rMS-RPBEl predicts that VWIr2 (Cmmm) has a unit cell volume (Z = 2) of 113.9 Å³.
r²SCAN+rVV10 gives C₁₆H₂₀N₂ (P2₁/c) a unit cell volume (Z = 2) of 636.9 Å³.
WC predicts that ordered Cd₀.₅Zn₀.₅S (P3m1) has a volume of the conventional unit cell of 87.29 Å³ and a number of atoms in the cell of 4.
PET-OMat-S (machine-learned potential) gives CoSb₂W (P6₃/mmc) a unit cell volume (Z = 2) of 149.0 Å³.
DFT (PBEsol) gives NbPt₄Ta₃ (I4/mmm) a unit cell volume of 253.9 Å³, a number of formula units Z of 2 and a volume per atom of 15.87 Å³.
MACE-MPA-0 (machine-learned potential) gives FeNi₂Pt (P3m1) a cell volume V (4 atoms) of 51.18 Å³ and a volume per atom of 12.79 Å³.
MACE-MPA-0 (machine-learned potential) predicts that LuO₈Ta₂Y (P2) has a unit cell volume of 151.0 Å³ and a number of atoms in the cell of 12.
r²SCAN+rVV10 gives AcGa2 (P6/mmm) a volume of the unit cell of 77.13 Å³, a number of atoms in the cell of 3 and a volume per atom of 25.71 Å³.